{"compound": "Mg4BiSbN", "space_group": "Cmcm", "method": "r2SCAN", "unscreened plasma energy of free electrons [eV]": 3.07, "least unscreened plasma energy over polarisations [eV]": 2.66, "lowest plasmon [eV]": 14.04, "sunlight absorbed by an opaque piece [%]": 59, "daylight through a 10 nm film [%]": 60, "width of hyperbolic range [eV]": 0.00}
{"compound": "Y4SnBiSe2", "space_group": "P2/m", "method": "r2SCAN+rVV10", "unscreened plasma energy of free electrons [eV]": 3.53, "lowest plasmon [eV]": 15.29, "sunlight absorbed by an opaque piece [%]": 61, "daylight through a 10 nm film [%]": 39, "width of hyperbolic range [eV]": 0.00, "mean interband ε2 from 800 to 2500 nm": 6.7}
{"compound": "Y5PtCu4", "space_group": "P4/mmm", "method": "r2SCAN", "unscreened plasma energy of free electrons [eV]": 4.83, "least unscreened plasma energy over polarisations [eV]": 4.03, "lowest plasmon [eV]": 12.08, "plasmonic quality −ε1/ε2 at 633 nm": 0.59, "sunlight absorbed by an opaque piece [%]": 39, "daylight through a 10 nm film [%]": 51}
{"compound": "InGa9Sn2", "space_group": "P4/mmm", "method": "r2SCAN", "unscreened plasma energy of free electrons [eV]": 8.65, "least unscreened plasma energy over polarisations [eV]": 6.41, "lowest plasmon [eV]": 13.36, "plasmonic quality −ε1/ε2 at 633 nm": 2.3, "sunlight absorbed by an opaque piece [%]": 11, "daylight through a 10 nm film [%]": 10}
{"compound": "WNi6Zn", "space_group": "P4/mmm", "method": "r2SCAN", "unscreened plasma energy of free electrons [eV]": 2.21, "least unscreened plasma energy over polarisations [eV]": 2.12, "plasmonic quality −ε1/ε2 at 633 nm": 0.23, "sunlight absorbed by an opaque piece [%]": 34, "daylight through a 10 nm film [%]": 13, "mean interband ε2 from 800 to 2500 nm": 59}
{"compound": "Sc2PdCuIn4", "space_group": "Amm2", "method": "r2SCAN", "unscreened plasma energy of free electrons [eV]": 3.39, "least unscreened plasma energy over polarisations [eV]": 3.16, "lowest plasmon [eV]": 12.46, "plasmonic quality −ε1/ε2 at 633 nm": 0.04, "sunlight absorbed by an opaque piece [%]": 44, "daylight through a 10 nm film [%]": 25}
{"compound": "LaScSn6", "space_group": "P4/mmm", "method": "r2SCAN", "unscreened plasma energy of free electrons [eV]": 6.32, "least unscreened plasma energy over polarisations [eV]": 6.19, "lowest plasmon [eV]": 13.62, "plasmonic quality −ε1/ε2 at 633 nm": 0.72, "sunlight absorbed by an opaque piece [%]": 25, "daylight through a 10 nm film [%]": 17}
{"compound": "YNiIr2Si2", "space_group": "Imma", "method": "r2SCAN", "unscreened plasma energy of free electrons [eV]": 2.92, "least unscreened plasma energy over polarisations [eV]": 2.75, "lowest plasmon [eV]": 19.64, "sunlight absorbed by an opaque piece [%]": 49, "daylight through a 10 nm film [%]": 28, "width of hyperbolic range [eV]": 0.00}